Within r²SCAN, Y3Cu3Si in C2/m is found to have a principal component of the electric field gradient at the silicon site of 2.11 ×10²¹ V/m² and a quadrupole asymmetry parameter for silicon of 0.45.
GdFeON in Pca2_1 was studied in r²SCAN, where its principal component of the electric field gradient at the oxygen site equals 1.23 ×10²¹ V/m², its quadrupole asymmetry parameter for oxygen equals 0.40, its abs(C_Q) for O equals 0.764 MHz, its highest-frequency O NQR line equals 0.222 MHz, its principal component of the electric field gradient at the nitrogen site equals -0.93 ×10²¹ V/m² and its quadrupole asymmetry parameter for nitrogen equals 0.50.
Within r²SCAN, alpha-AgF2 in Pbca is found to have a principal component of the electric field gradient at the silver site of -13.1 ×10²¹ V/m², a quadrupole asymmetry parameter for silver of 0.09, a principal component of the electric field gradient at the fluorine site of 14.3 ×10²¹ V/m² and a quadrupole asymmetry parameter for fluorine of 0.54.
La2C in Fd-3m was studied in r²SCAN, where its principal component of the electric field gradient at the lanthanum site equals 4.60 ×10²¹ V/m², its quadrupole asymmetry parameter for lanthanum equals 0.00, its abs(C_Q) for La equals 22.9 MHz, its highest-frequency La NQR line equals 4.91 MHz, its principal component of the electric field gradient at the carbon site equals 0.19 ×10²¹ V/m² and its quadrupole asymmetry parameter for carbon equals 0.00.
MnGaAlSe4 in I-4 was studied in r²SCAN+rVV10, where its principal component of the electric field gradient at the selenium site equals -16.9 ×10²¹ V/m² and its quadrupole asymmetry parameter for selenium equals 0.93.
Within r²SCAN+U+rVV10, C2H7K2NO13V2 in P-1 is found to have a principal component of the electric field gradient at the nitrogen site of 2.92 ×10²¹ V/m², a quadrupole asymmetry parameter for nitrogen of 0.26, an abs(C_Q) for N of 1.45 MHz and a highest-frequency N NQR line of 1.18 MHz.
Within r²SCAN, CuZn2Ga6 in R3 is found to have a principal component of the electric field gradient at the copper site of -0.62 ×10²¹ V/m², a quadrupole asymmetry parameter for copper of 0.00, an abs(C_Q) for Cu of 3.28 MHz and a highest-frequency Cu NQR line of 1.64 MHz.
Within r²SCAN, Sc4CuC2 in Cmcm is found to have a principal component of the electric field gradient at the copper site of 2.53 ×10²¹ V/m², a quadrupole asymmetry parameter for copper of 0.59, an abs(C_Q) for Cu of 13.5 MHz, a highest-frequency Cu NQR line of 7.12 MHz, a principal component of the electric field gradient at the carbon site of 0.58 ×10²¹ V/m² and a quadrupole asymmetry parameter for carbon of 0.83.
Sc3RuPd2Ga3 in P-62m was studied in r²SCAN, where its principal component of the electric field gradient at the scandium site equals 0.75 ×10²¹ V/m², its quadrupole asymmetry parameter for scandium equals 0.86, its abs(C_Q) for Sc equals 4.01 MHz, its highest-frequency Sc NQR line equals 0.790 MHz, its principal component of the electric field gradient at the ruthenium site equals 9.95 ×10²¹ V/m² and its quadrupole asymmetry parameter for ruthenium equals 0.00.
SrPd3Au9 in C2/m was studied in r²SCAN, where its principal component of the electric field gradient at the strontium site equals 1.84 ×10²¹ V/m², its quadrupole asymmetry parameter for strontium equals 0.49, its abs(C_Q) for Sr equals 13.6 MHz and its highest-frequency Sr NQR line equals 2.21 MHz.
Within r²SCAN+rVV10, LiTlRuCl6 in P312 is found to have a principal component of the electric field gradient at the lithium site of 0.017 ×10²¹ V/m², a quadrupole asymmetry parameter for lithium of 0.00, an abs(C_Q) for Li of 0.016 MHz, a highest-frequency Li NQR line of 0.008 MHz, a principal component of the electric field gradient at the thallium site of -5.59 ×10²¹ V/m² and a quadrupole asymmetry parameter for thallium of 0.00.
Within r²SCAN, HfCu2Zn10 in Fmmm is found to have a principal component of the electric field gradient at the hafnium site of -5.72 ×10²¹ V/m², a quadrupole asymmetry parameter for hafnium of 0.03, an abs(C_Q) for Hf of 466 MHz, a highest-frequency Hf NQR line of 99.8 MHz, a principal component of the electric field gradient at the copper site of -1.52 ×10²¹ V/m² and a quadrupole asymmetry parameter for copper of 0.91.
La2Al2Ge in Cmcm was studied in r²SCAN, where its principal component of the electric field gradient at the germanium site equals -3.13 ×10²¹ V/m², its quadrupole asymmetry parameter for germanium equals 0.01, its abs(C_Q) for Ge equals 14.8 MHz and its highest-frequency Ge NQR line equals 2.47 MHz.
In2UCl6 in P21/c was studied in r²SCAN+U, where its principal component of the electric field gradient at the indium site equals -0.78 ×10²¹ V/m², its quadrupole asymmetry parameter for indium equals 0.76, its abs(C_Q) for In equals 14.5 MHz and its highest-frequency In NQR line equals 2.30 MHz.
MgTiNi2Sb2 in I-42d was studied in r²SCAN, where its principal component of the electric field gradient at the magnesium site equals 0.06 ×10²¹ V/m², its quadrupole asymmetry parameter for magnesium equals 0.00, its abs(C_Q) for Mg equals 0.291 MHz, its highest-frequency Mg NQR line equals 0.087 MHz, its principal component of the electric field gradient at the titanium site equals -0.30 ×10²¹ V/m² and its quadrupole asymmetry parameter for titanium equals 0.00.
Within r²SCAN, LaCo3Ga2 in P6/mmm is found to have a principal component of the electric field gradient at the lanthanum site of 7.06 ×10²¹ V/m², a quadrupole asymmetry parameter for lanthanum of 0.00, an abs(C_Q) for La of 35.2 MHz, a highest-frequency La NQR line of 7.54 MHz, a principal component of the electric field gradient at the cobalt site of 4.84 ×10²¹ V/m² and a quadrupole asymmetry parameter for cobalt of 0.95.